{"compound": "Ga7P3Bi3Sb", "space_group": "R3m", "method": "SevenNet-l3i5 (machine-learned potential)", "conventional cell volume (hexagonal axes) [Å³]": 1119, "number of atoms in the cell": 42}
{"compound": "InGaTe2", "space_group": "P-6m2", "method": "DFT-LDA", "conventional cell volume [Å³]": 246.4, "number of formula units Z": 2, "volume per atom [Å³]": 30.80}